Calculated properties

| compound | symmetry | functional | result |
|---|---|---|---|
| GaNiZr4 | I422 | r2SCAN | Ga NQCC (absolute value) 23.7 MHz; highest-frequency Ga NQR line 11.9 MHz |
| Ba2MgSn7 | P-4m2 | r2SCAN | Mg NQCC (absolute value) 0.439 MHz; highest-frequency Mg NQR line 0.132 MHz |
| HNiZr | Cmcm | r2SCAN | Ni NQCC (absolute value) 21.8 MHz; highest-frequency Ni NQR line 11.1 MHz; EFG Vzz (H) 0.20 ×10²¹ V/m²; hydrogen electric field gradient (EFG) asymmetry parameter 0.82; H NQCC (absolute value) 0.014 MHz; highest-frequency H NQR line 0.013 MHz |
| Cs2La2PaS6 | C2/m | r2SCAN+rVV10 | La NQCC (absolute value) 40.7 MHz; highest-frequency La NQR line 8.73 MHz |
| CaEuPBr | R3m | r2SCAN+rVV10 | Br NQCC (absolute value) 14.6 MHz; highest-frequency Br NQR line 7.29 MHz |
| CaPtZn | Pnma | r2SCAN | Zn NQCC (absolute value) 8.00 MHz; highest-frequency Zn NQR line 2.24 MHz |
| LaMg5Pd2 | Immm | r2SCAN | Pd NQCC (absolute value) 54.1 MHz; highest-frequency Pd NQR line 16.1 MHz |
| Ti2Fe3Al | P4/mmm | r2SCAN | Al NQCC (absolute value) 3.77 MHz; highest-frequency Al NQR line 1.13 MHz |
| Cl4Na2Ti | Pbam | r2SCAN+U | Ti NQCC (absolute value) 25.8 MHz; highest-frequency Ti NQR line 5.15 MHz |
| Br3Eu2SbSr | P4/mmm | r2SCAN+rVV10 | Eu NQCC (absolute value) 438 MHz; highest-frequency Eu NQR line 131 MHz; EFG Vzz (Sb) 0.72 ×10²¹ V/m²; antimony electric field gradient (EFG) asymmetry parameter 0.00; Sb NQCC (absolute value) 9.40 MHz; highest-frequency Sb NQR line 2.82 MHz |
| SrZrSi2O7 | P21/c | r2SCAN | Zr NQCC (absolute value) 11.0 MHz; highest-frequency Zr NQR line 3.25 MHz |
| BiCl12Cs4Sb | I41/amd | r2SCAN+rVV10 | Bi NQCC (absolute value) 15.6 MHz; highest-frequency Bi NQR line 2.60 MHz; EFG Vzz (Sb) 0.54 ×10²¹ V/m²; antimony electric field gradient (EFG) asymmetry parameter 0.00; Sb NQCC (absolute value) 7.14 MHz; highest-frequency Sb NQR line 2.14 MHz |
| AlBa2CrTe5 | Cmc21 | r2SCAN+rVV10 | Cr NQCC (absolute value) 2.04 MHz; highest-frequency Cr NQR line 1.16 MHz |
| RbCaNpCl6 | P-31c | r2SCAN+U | Ca NQCC (absolute value) 0.429 MHz; highest-frequency Ca NQR line 0.092 MHz; EFG Vzz (Cl) -2.80 ×10²¹ V/m²; chlorine electric field gradient (EFG) asymmetry parameter 0.61; Cl NQCC (absolute value) 5.53 MHz; highest-frequency Cl NQR line 2.93 MHz |
| CoRuF6 | R-3 | r2SCAN+U | Ru NQCC (absolute value) 268 MHz; highest-frequency Ru NQR line 80.3 MHz; EFG Vzz (F) 15.3 ×10²¹ V/m²; fluorine electric field gradient (EFG) asymmetry parameter 0.08 |
| C11H8IN3O | P-1 | r2SCAN+rVV10 | I NQCC (absolute value) 1788 MHz; highest-frequency I NQR line 536 MHz |
| Mg3N6Ti2Zr | C2/m | r2SCAN | Ti NQCC (absolute value) 1.25 MHz; highest-frequency Ti NQR line 0.267 MHz |
| Bi2NiSr | P4/nmm | r2SCAN+rVV10 | Ni NQCC (absolute value) 1.12 MHz; highest-frequency Ni NQR line 0.559 MHz |
| CuLu2O4 | I4/mmm | r2SCAN+U | Cu NQCC (absolute value) 18.2 MHz; highest-frequency Cu NQR line 9.08 MHz |
| KYGeCl6 | P-31c | r2SCAN+rVV10 | Cl NQCC (absolute value) 10.7 MHz; highest-frequency Cl NQR line 6.05 MHz |
| C8H4CuN2O4 | Pnma | r2SCAN+rVV10 | N NQCC (absolute value) 3.31 MHz; highest-frequency N NQR line 2.82 MHz |
| Cl2I2Rb2Sr | I4/mmm | r2SCAN+rVV10 | Sr NQCC (absolute value) 24.8 MHz; highest-frequency Sr NQR line 4.13 MHz; EFG Vzz (I) 2.72 ×10²¹ V/m²; iodine electric field gradient (EFG) asymmetry parameter 0.00; I NQCC (absolute value) 45.2 MHz; highest-frequency I NQR line 13.6 MHz |
| Mg2Zr2Ir3 | R-3m | r2SCAN | Zr NQCC (absolute value) 37.7 MHz; highest-frequency Zr NQR line 11.3 MHz |
| BaCaZn2 | Pmc21 | r2SCAN | Ca NQCC (absolute value) 2.97 MHz; highest-frequency Ca NQR line 0.570 MHz |